Computed values

trigonal Ba₃OS₂ (P3̄m1, trigonal) by HSE06 → formation energy per atom -2.32 eV per atom